First-principles data

ScSiTe3 (P-31m), N on Te's site, in the growth that favours it most / r2SCAN+rVV10 with HSE06 band edges / formation energy E_f of the defect with charge 0 for a Fermi level at the top of the valence band: 3.00 eV / formation energy E_f of the defect with charge -1 for a Fermi level at the top of the valence band: 3.05 eV
CaB5O8(OH)·H2O (P21/c), point defect Va_O, site 4e at 0.39 0.67 0.28, in the growth that favours it most / r2SCAN+rVV10 with HSE06 band edges (remark: further charges may be stable) / formation energy E_f of the defect with charge +2 for a Fermi level at the top of the valence band: 0.25 eV / formation energy E_f of the defect with charge +1 for a Fermi level at the top of the valence band: 2.75 eV / formation energy E_f of the defect with charge 0 for a Fermi level at the top of the valence band: 3.69 eV
Zn4Se3S (R3m), N on Se's site, site 3a at 0 0 0.56, in the growth that favours it most / r2SCAN with HSE06 band edges / formation energy E_f of the defect with charge 0 for a Fermi level at the top of the valence band: 2.65 eV / formation energy E_f of the defect with charge -1 for a Fermi level at the top of the valence band: 2.76 eV
Ca9CdO10 (C2/m), interstitial H, in the growth that favours it most / r2SCAN with HSE06 band edges / formation energy E_f of the defect with charge +1 for a Fermi level at the top of the valence band: -1.21 eV / formation energy E_f of the defect with charge 0 for a Fermi level at the top of the valence band: 2.69 eV / formation energy E_f of the defect with charge -1 for a Fermi level at the top of the valence band: 6.11 eV
MgHgCd2S4 (I-42m), point defect Li_Cd, in the growth that favours it most / r2SCAN+rVV10 with HSE06 band edges (remark: further charges may be stable) / formation energy E_f of the defect with charge +1 for a Fermi level at the top of the valence band: 0.84 eV / formation energy E_f of the defect with charge -1 for a Fermi level at the top of the valence band: 1.54 eV
In4Se3 (Pnnm), point defect As_Se, site 4g at 0.35 0.1 0, in the growth that favours it most / r2SCAN+rVV10 with HSE06 band edges / formation energy E_f of the defect with charge 0 for a Fermi level at the top of the valence band: 0.83 eV / formation energy E_f of the defect with charge -1 for a Fermi level at the top of the valence band: 0.84 eV
SnGeO4 (I41md), Ho on Sn's site, in the growth that favours it most / r2SCAN with HSE06 band edges (remark: further charges may be stable) / formation energy E_f of the defect with charge +1 for a Fermi level at the top of the valence band: 3.75 eV / formation energy E_f of the defect with charge 0 for a Fermi level at the top of the valence band: 3.37 eV / formation energy E_f of the defect with charge -1 for a Fermi level at the top of the valence band: 4.21 eV
La3GaO6 (Cmc21), point defect La_Ga, in the growth that favours it most / r2SCAN with HSE06 band edges / formation energy E_f of the defect with charge 0 for a Fermi level at the top of the valence band: 1.45 eV / formation energy E_f of the defect with charge -1 for a Fermi level at the top of the valence band: 6.43 eV / formation energy E_f of the defect with charge -2 for a Fermi level at the top of the valence band: 10.47 eV / formation energy E_f of the defect with charge -3 for a Fermi level at the top of the valence band: 15.41 eV / formation energy E_f of the defect with charge -4 for a Fermi level at the top of the valence band: 19.68 eV